{"formula": "hBN with C on B(-1,-1) B(0,0) B(1,1) N(-1,-1) N(-2,-2) N(0,0) and O on N(-1,0) and Be on B(1,0) at (+1.8, +1.8)% strain", "xc": "ΔSCF with r2SCAN", "ΔE (ground state → triplet) [eV]": 2.39}